Simulation summary

| Formula | Space group | System | Method | Coefficient of the T-linear term in the electronic heat capacity [mJ/(mol K²)] |
|---|---|---|---|---|
| TiSe2 (titanium diselenide) | P63/mmc, hexagonal | - | PBEsol+DMFT | 1.494 |
| NaCl-type cobalt mononitride (CoN) | - | - | PBEsol+DMFT | 9.008 |
| HfNbCr4 | F-43m | - | PBEsol+DMFT | 10.494 |
| Zr2RuCo3 | R-3m | - | PBEsol+DMFT | 22.188 |
| NiPSe | P3m1, trigonal | on the lattice of NiPTe | PBEsol+DMFT | 2.280 |
| Rh3Ta | - | thin film exposing the (111) face, about 11 Å thick, with Zn for the outermost Rh | PBEsol+DMFT | 5.464 |
| ZnCo4Sc | F-43m, cubic | +1.5% uniaxial strain along [111] | PBEsol+DMFT | 67.74 |
| CaRu2BPb2 | P4/mmm, tetragonal | - | PBEsol+DMFT | 5.832 |